Computed values

We ran PBE+U+D3(BJ) on Cd2TeSe [P-4m2] and found that its volume of the unit cell is 125.9 Å³ and its number of formula units Z is 1.